cubic SnAgLi₂ [#225] by RPBE -> unit cell volume (Z = 4) 291.6 Å³, volume per atom 18.22 Å³
orthorhombic Pb₄SrS₅ [#71] by PBEsol -> unit cell volume (Z = 2) 518.7 Å³
TlCu5Se3 [P21/m] by r2SCAN -> unit cell volume 689.4 Å³, number of formula units Z 4
antiperovskite Co₃MgC [#221] by PBE -> unit cell volume 53.40 Å³, number of atoms in the cell 5
triclinic ZrScYO₅ [#2] by r2SCAN -> unit cell volume (32 atoms) 401.0 Å³
Na3IrHg2Sn3 [P-62m] by r2SCAN -> unit cell volume 207.1 Å³, number of atoms in the cell 9, volume per atom 23.01 Å³
monoclinic BiV₇O₁₂ [#8] by PBE+U -> unit cell volume 447.2 Å³, number of formula units Z 2, volume per atom 11.18 Å³
hexagonal delafossite ScCuO₂ by PET-MAD-S 1.6 (machine-learned potential) -> unit cell volume (8 atoms) 101.6 Å³
UCoC2 [P4/nmm] by r2SCAN -> unit cell volume (Z = 2) 88.32 Å³
tetragonal Mn₂Ti₄Y [#139] by r2SCAN -> unit cell volume 260.4 Å³, number of formula units Z 2, volume per atom 18.60 Å³
cubic CrNb₃ [#225] by SOGGA -> unit cell volume 252.2 Å³, number of atoms in the cell 16
Nb2Mo2CN2 [Imm2] by LDA -> unit cell volume (Z = 2) 157.8 Å³
cubic CuNb₃ [#223] by PBEsol -> unit cell volume 129.2 Å³, number of formula units Z 2, volume per atom 16.15 Å³
LiMg2NTe [P4/mmm] by PBEsol -> unit cell volume (5 atoms) 78.86 Å³
monoclinic ordered TiGe₀.₅Si₁.₅ [#5] by MACE-MPA-0 (machine-learned potential) -> unit cell volume (12 atoms) 174.3 Å³, volume per atom 14.53 Å³
trigonal Pt₃TcB [#164] by r2SCAN -> unit cell volume (Z = 2) 133.0 Å³, volume per atom 13.30 Å³
SiBr2 [Pnma] by r2SCAN+rVV10 -> unit cell volume (12 atoms) 370.8 Å³
awaruite (Ni₃Fe) by PBE -> unit cell volume 44.61 Å³, number of formula units Z 1, volume per atom 11.15 Å³
tetragonal Au₄Ti [#139] by r2SCAN (remark: doubtful: it relaxed to a cell whose proportions differ from the given one's by over 8%) -> unit cell volume (Z = 2) 185.1 Å³, volume per atom 18.51 Å³
rhombohedral GeSe [#166] by LDA -> unit cell volume (hexagonal axes) 264.1 Å³, number of formula units Z 6
Ti4TaP5 [P-6m2] by r2SCAN -> unit cell volume (10 atoms) 155.5 Å³, volume per atom 15.55 Å³
tetragonal HgCd₂S₂Te [#119] by PBEsol -> unit cell volume (12 atoms) 335.4 Å³, volume per atom 27.95 Å³
hexagonal Cu₂La [#191] by MACE-MPA-0 (machine-learned potential) -> unit cell volume (3 atoms) 63.28 Å³
rhombohedral Zn₄CdSeTe₄ [#166] by PBEsol -> unit cell volume (hexagonal axes, 30 atoms) 678.4 Å³, volume per atom 22.61 Å³
Gd2HgO4 [P-3m1] by r2SCAN -> unit cell volume 115.7 Å³, number of atoms in the cell 7
GeSi3O8 [C2/m] by rigid-ion Morse (force field) -> unit cell volume 206.7 Å³, number of formula units Z 2, volume per atom 8.611 Å³
Nb2Pt3Zn [P4/mmm] by SevenNet-0 (machine-learned potential) -> unit cell volume (6 atoms) 96.66 Å³, volume per atom 16.11 Å³
monoclinic Pu₄RbO₁₂ [#12] by r2SCAN -> unit cell volume 599.8 Å³, number of atoms in the cell 34
tetragonal BeSe [#129] by HSE06+D3 -> unit cell volume (Z = 2) 74.68 Å³, volume per atom 18.67 Å³
rhombohedral CuHV₂O₆ [#146] by PET-MAD-S 1.6 (machine-learned potential) -> unit cell volume (hexagonal axes) 276.3 Å³, number of formula units Z 3
orthorhombic WTa [#65] by MACE-MPA-0 (machine-learned potential) -> unit cell volume 67.95 Å³, number of formula units Z 2
NiAl5 [C2/m] by HSE06 -> unit cell volume (Z = 2) 176.6 Å³